First-principles data

With PBE0, we obtain for MgHgS2 [P-4m2] (uniaxial strain ε = -3% along [001]) a theoretical direct band gap of 2.877 eV.